Calculated properties

Within DFT-r2SCAN, Ba3 O7 Ti2 [C2, #5] is found to have a ρ of 4.85 g cm⁻³, an E_hull (compound itself excluded from the hull) of 74 meV per atom and an E_coh of 6.21 eV per atom.

Experiment gives FeO(OH) (goethite, Pnma) an ordered moment of 3.8 μB (for Fe) and a saturation magnetisation of 0.0025 T (weak moment from uncompensated spins at vacancies). Within DFT-r2SCAN, FeO(OH) (iron(III) oxide-hydroxide) [Fdd2, #43] is found to have a largest local moment of 3.81 μB, a magnetization of 0.00 T and a magnetic energy difference ΔE = E_other − EFM (lowest-energy other order) of -264 meV per magnetic atom.

Within DFT-HSE06, As1 S2 Sb2 [C2/m, #12] is found to have a calculated band gap of 0.68 eV.

Within r²SCAN+rVV10, averaged at 300 K, Tl2SeO3 [C2/m] is found to have a mean hole effective mass mh* of 1.21 m_e.

C3 Ge1 Ta4 [P-43m, #215] (uniaxial [001] strain of +0.5%) was studied in DFT (LDA), where its density of states within about 0.2 eV of the Fermi energy equals 0.363 states/eV per atom, its strain-induced change in total energy equals 0.164 meV per atom and its uniaxial stress (tension positive) equals 0.747 GPa.

Co2 Ni4 Sn3 Ti3 [P-3m1, #164] was studied in DFT-r2SCAN, where its magnetization M equals 0.00 Bohr magnetons per atom.

B2 S2 Se1 [Cm, #8] was studied in r²SCAN+rVV10, where its enthalpy of formation equals -0.37 eV per atom.

Within r²SCAN+rVV10, Hg3 S2 Te1 [C2, #5] is found to have a ρ of 8.30 g cm⁻³, an E_hull (compound itself excluded from the hull) of 25 meV per atom and an E_coh of 2.00 eV per atom.